* monoclinic Ta₄ReSe₁₀ (Cm, monoclinic): rVV10 unit cell volume 671.1 Å³, number of atoms in the cell 30
* tetragonal DyNbO₄ (I4₁/a, tetragonal): r²SCAN unit cell volume (24 atoms) 295.9 Å³
* PdC (F-43m): r2SCAN+rVV10 unit cell volume (Z = 4) 101.8 Å³
* tetragonal Ni₆SiSb (P4/mmm, tetragonal): MACE-MPA-0 (machine-learned potential) unit cell volume 94.44 Å³, number of formula units Z 1
* Heusler-type Mn₃Si: r2SCAN+D4 unit cell volume (16 atoms) 178.2 Å³
* tetragonal Cu₂ZnZrS₄ (I4̄, tetragonal): revPBE unit cell volume 338.6 Å³, number of atoms in the cell 16
* monoclinic Pb₂CrCl₆ (P2₁/c, monoclinic): r2SCAN+U+rVV10 unit cell volume (18 atoms) 439.0 Å³, volume per atom 24.39 Å³
* tetragonal Nb₄Ir₄Ga₂BiSb (I4̄, tetragonal): PBEsol unit cell volume (24 atoms) 454.6 Å³
* monoclinic LaY₂F₃At₆ (Cm, monoclinic): PET-MAD-S 1.6+D3(BJ) (machine-learned potential) unit cell volume (24 atoms) 727.9 Å³
* tetragonal CH₄N₂Se (P4̄2₁m, tetragonal): r2SCAN+D3(BJ) unit cell volume 218.4 Å³, number of formula units Z 2
* hexagonal ScHO₂ (P6₃/mmc, hexagonal): MACE-MPA-0+D3(BJ) (machine-learned potential) unit cell volume 80.27 Å³, number of atoms in the cell 8
* Si5GeP8 (Cc): PET-MAD-S 1.6 (machine-learned potential) unit cell volume 1171 Å³, number of atoms in the cell 56, volume per atom 20.90 Å³
* orthorhombic W₂MoO₉ (Cmmm, orthorhombic): LDA unit cell volume (Z = 2) 324.6 Å³
* LaBaAlTiO6 (F-43m): r²SCAN unit cell volume (40 atoms) 472.6 Å³
* tetragonal LaIrPtSi₂ (P4/nmm, tetragonal): PBEsol unit cell volume 175.1 Å³, number of formula units Z 2, volume per atom 17.51 Å³
* tetragonal BaAuGe₃ (I4mm, tetragonal): HSE06 unit cell volume 226.2 Å³, number of atoms in the cell 10
* monoclinic In₂AsPS₂ (Pm, monoclinic): PBEsol unit cell volume 124.0 Å³, number of atoms in the cell 6, volume per atom 20.66 Å³
* tetragonal RbCaCl₃ (P4/mbm, tetragonal): PBEsol unit cell volume 292.3 Å³, number of formula units Z 2
* orthorhombic Sc₂Zn₃Si (Fmmm, orthorhombic): HSE06 unit cell volume (48 atoms) 818.4 Å³
* rhombohedral Nb₂GaAl₃ (R3̄m, rhombohedral): LDA unit cell volume (hexagonal axes) 271.7 Å³, number of atoms in the cell 18
* MgAgInAl (Cm): MACE-MPA-0 (machine-learned potential) unit cell volume (Z = 2) 173.5 Å³
* trigonal CdMnO₂ (P3m1, trigonal): PET-OMat-S (machine-learned potential) unit cell volume 188.0 Å³, number of atoms in the cell 12
* orthorhombic Tl₂TeO₆ (Pbcn, orthorhombic): r2SCAN+rVV10 unit cell volume (36 atoms) 469.4 Å³, volume per atom 13.04 Å³
* trigonal Zn₆SSe₃Te₂ (P3m1, trigonal): optB88-vdW unit cell volume 294.8 Å³, number of atoms in the cell 12, volume per atom 24.57 Å³
* rhombohedral Hf₂IrGa₃ (R3̄m, rhombohedral): PBEsol unit cell volume (hexagonal axes) 290.7 Å³, number of formula units Z 3
* cubic PdCuAuAl (F4̄3m, cubic): r²SCAN unit cell volume (Z = 4) 229.0 Å³, volume per atom 14.31 Å³
* tetragonal Sr₂HfRuO₆ (I4/m, tetragonal): SCAN unit cell volume (20 atoms) 256.6 Å³
* CsMnFeCl6 (P312): MACE-MPA-0 (machine-learned potential) (remark: not the ground state) unit cell volume 294.4 Å³, number of atoms in the cell 9, volume per atom 32.72 Å³
* SnGeSi6O16 (C2/m): rigid-ion Morse (force field) unit cell volume 426.6 Å³, number of formula units Z 2
* Ni (Fm-3m): PBEsol unit cell volume (4 atoms) 41.69 Å³
* tetragonal LaRh₂SnP (P4/nmm, tetragonal): r²SCAN unit cell volume (Z = 2) 189.3 Å³, volume per atom 18.93 Å³
* cubic IrCu (Pm3̄m, cubic): SevenNet-l3i5 (machine-learned potential) unit cell volume 26.35 Å³, number of formula units Z 1